rigid-ion Morse (force field) predicts that Sr3Ge2O7 (I4/mmm) has a Debye temperature from elastic constants of 507.7 K. DFT (PBEsol) predicts that tetragonal BaCu<sub>2</sub>SiS<sub>4</sub> (I-42m) has a Debye temperature from elastic constants of 260.2 K.